Computed values

| Formula | Space group | Theory | Result |
|---|---|---|---|
| monoclinic GaScY2N4 | P2/m | DFT-r2SCAN | volume of the conventional unit cell (8 atoms) 101.1 Å³ |
| monoclinic aluminum vanadate (AlVO4) | P21/c | DFT-r2SCAN | volume of the conventional unit cell 398.4 Å³; number of atoms in the cell 24 |
| cubic Ca3SrS4 | Pm-3m | DFT-PBEsol | volume of the conventional unit cell 187.9 Å³; number of formula units Z 1; volume per atom 23.48 Å³ |
| orthorhombic BAl3P2As2 | Cmm2 | DFT-r2SCAN | volume of the conventional unit cell 307.5 Å³; number of atoms in the cell 16 |
| CaCdSb2 | Pnma | r²SCAN+rVV10 | volume of the conventional unit cell (16 atoms) 436.2 Å³ |
| PbSn2Se3 | Immm | optPBE-vdW | volume of the conventional unit cell 348.8 Å³; number of formula units Z 2 |
| tetragonal Sb2CrO2S3 | I4/mmm | HISS | volume of the conventional unit cell 250.5 Å³; number of atoms in the cell 16 |
| rhombohedral LaBiO3 | R3c | CHGNet 0.3.0 (machine-learned potential) | volume of the conventional unit cell (hexagonal axes, Z = 6) 523.4 Å³; volume per atom 17.45 Å³ |
| Zr2GeAs | R-3m | DFT-r2SCAN | volume of the conventional unit cell (hexagonal axes, 12 atoms) 245.0 Å³; volume per atom 20.42 Å³ |
| monoclinic HfO2 | P21/c | MACE-MPA-0 (machine-learned potential) | volume of the conventional unit cell (Z = 4) 141.1 Å³; volume per atom 11.75 Å³ |
| IrSb | P63/mmc | DFT-HSE06 | volume of the conventional unit cell 76.87 Å³; number of atoms in the cell 4 |
| trigonal PbSrBaBr6 | P-31c | r²SCAN+rVV10 | volume of the conventional unit cell 702.5 Å³; number of atoms in the cell 18 |
| monoclinic YCeAg2Se4 | C2/m | MACE-MPA-0 (machine-learned potential) | volume of the conventional unit cell (16 atoms) 401.0 Å³ |
| monoclinic AlScMgO4 | P2/m | DFT-r2SCAN | volume of the conventional unit cell (14 atoms) 150.1 Å³ |
| Ta2Nb8O7 | P4/mmm | DFT-r2SCAN | volume of the conventional unit cell (17 atoms) 226.6 Å³ |
| rock-salt CaSe | Fm-3m | MACE-MPA-0 (machine-learned potential) | volume of the conventional unit cell 213.2 Å³; number of atoms in the cell 8; volume per atom 26.65 Å³ |